Simulation summary

formula & symmetry & functional & result \\
\hline
NiRhPtGe & Fmmm, no. 69 & DFT (r2SCAN) & volume of the conventional unit cell 429.4 Å³; number of atoms in the cell 32 \\
PtCoGeSi & Pm, no. 6 & PET-OMAD-S (machine-learned potential) & volume of the conventional unit cell (8 atoms) 109.5 Å³ \\
Ga2AlSb3 & P3m1 & PET-MAD-S 1.6 (machine-learned potential) & volume of the conventional unit cell (Z = 1) 174.7 Å³ \\
LiYS$_{2}$ & R-3m, no. 166 & DFT (r2SCAN) & volume of the conventional unit cell (hexagonal axes) 245.0 Å³; number of formula units Z 3 \\